Simulation summary

[r2SCAN+U] MgMnV5O12 (P1): unit cell volume = 234.1 Å³, number of formula units Z = 1
[PBEsol] WO₂ (Fm3̄m): unit cell volume (Z = 4) = 117.3 Å³, volume per atom = 9.772 Å³
[r2SCAN+rVV10] HfMo2 (P63/mmc): unit cell volume = 213.8 Å³, number of atoms in the cell = 12
[MACE-MPA-0 (machine-learned potential)] Fe₂PtPd₃Ni₆ (Pmm2): unit cell volume (Z = 1) = 153.0 Å³
[HSE06+D3] HfTe2I2 (P-1): unit cell volume (Z = 2) = 355.0 Å³, volume per atom = 35.50 Å³
[PBEsol] Pb7S3SeTe3 (R3m): unit cell volume (hexagonal axes) = 1225 Å³, number of atoms in the cell = 42
[r2SCAN] KBa7Bi4Sc4O24 (P-43m): unit cell volume = 588.4 Å³, number of formula units Z = 1
[MACE-MPA-0 (machine-learned potential)] BaCuSi2 (Cmcm): unit cell volume = 343.3 Å³, number of atoms in the cell = 16
[PBEsol] Sr₂HfTiO₆ (P4/mmm): unit cell volume (10 atoms) = 128.1 Å³
[optB88-vdW] YCuNiP₂ (I4̄m2): unit cell volume = 150.1 Å³, number of atoms in the cell = 10
[LDA] Fe₂Ge₃ (P4̄c2): unit cell volume (20 atoms) = 257.7 Å³
[PBE] Cs₄NaI₃ (Pm3̄m): unit cell volume = 515.0 Å³, number of formula units Z = 1
[r2SCAN+D4] C₂H₇As (Cmc2₁): unit cell volume = 446.0 Å³, number of formula units Z = 4, volume per atom = 11.15 Å³
[r2SCAN+U+rVV10] TiVO₄(OH) (P2₁/c): unit cell volume = 368.0 Å³, number of formula units Z = 4
[LDA] SiGe (I4̄m2): unit cell volume = 65.54 Å³, number of formula units Z = 2
[r2SCAN+U] MnTiO₄ (I4₁md): unit cell volume = 236.9 Å³, number of atoms in the cell = 24, volume per atom = 9.870 Å³
[r2SCAN] ScCu₄As₂ (P4₂/mnm): unit cell volume (Z = 2) = 203.5 Å³
[r2SCAN] MgZnO₂ (Pbam): unit cell volume = 191.8 Å³, number of formula units Z = 4, volume per atom = 11.99 Å³
[r2SCAN+SOC] Rb₂TiWN₄ (I4̄): unit cell volume = 297.6 Å³, number of atoms in the cell = 16
[MACE-MPA-0 (machine-learned potential)] Ta3V2Ni (Cmmm): unit cell volume = 183.2 Å³, number of formula units Z = 2
[r2SCAN+rVV10] MgSc₂S₄ (Fd3̄m): unit cell volume = 1201 Å³, number of atoms in the cell = 56
[PET-MAD-S 1.6+D3(BJ) (machine-learned potential)] MgZn2CdS2Se2 (Pm): unit cell volume (8 atoms) = 183.4 Å³
[HSE06] diamond cubic Si (Fd-3m): unit cell volume = 161.0 Å³, number of atoms in the cell = 8, volume per atom = 20.13 Å³
[r2SCAN+D3(BJ)] V₂Se₅ (Pmmn): unit cell volume (Z = 2) = 396.2 Å³
[GFN1-xTB (tight binding)] In₃BP₄ (P4̄m2): unit cell volume = 181.3 Å³, number of formula units Z = 1, volume per atom = 22.67 Å³
[PET-OMat-S (machine-learned potential)] Ta₃NbN₄ (Pmm2): unit cell volume (8 atoms) = 86.35 Å³
[PET-OMat-S (machine-learned potential)] HfTi₂InC (P4/mmm): unit cell volume (Z = 1) = 81.87 Å³
[r2SCAN] BeOsGe (I4mm): unit cell volume (6 atoms) = 72.81 Å³
[PBE] Pb₂TiSnO₆ (Pmm2): unit cell volume = 137.9 Å³, number of atoms in the cell = 10
[SevenNet-0 (machine-learned potential)] HfGeN2O (I4mm): unit cell volume (Z = 2) = 155.4 Å³
[r2SCAN] PtHfIrO₆ (Pmn2₁): unit cell volume = 406.4 Å³, number of atoms in the cell = 36
[PET-MAD-S 1.6 (machine-learned potential)] CuTe (Fm3̄m): unit cell volume (Z = 4) = 163.9 Å³